Calculated properties

| compound | symmetry | theory | result |
|---|---|---|---|
| SnHg<sub>3</sub>Se<sub>4</sub> | I-42m, tetragonal | r²SCAN | unit cell volume (16 atoms) 506.6 Å³ |
| Zn<sub>5</sub>Si | P-62m, hexagonal | SOGGA11 | conventional cell volume (Z = 1) 99.83 Å³; volume per atom 16.64 Å³ |
| SrAu<sub>5</sub> | P6/mmm, hexagonal | PBEsol | unit cell volume (6 atoms) 123.9 Å³ |
| V(OH)<sub>3</sub> | P-1, triclinic | r2SCAN+U | cell volume V 217.6 Å³; number of atoms in the cell 28 |
| Zr3PdZn2 | P4mm | MACE-MPA-0 (machine-learned potential) | cell volume 112.9 Å³; number of atoms in the cell 6 |
| Nb6C3N | R3 | r2SCAN+SOC | cell volume (hexagonal axes) 385.8 Å³; number of atoms in the cell 30 |
| In<sub>2</sub>ZrBr<sub>6</sub> | P4/mnc, tetragonal | r2SCAN+rVV10 | cell volume (18 atoms) 565.6 Å³ |
| Be<sub>2</sub>CdZn<sub>3</sub>Te<sub>6</sub> | P3m1, trigonal | LDA | unit-cell volume 310.7 Å³; number of formula units Z 1 |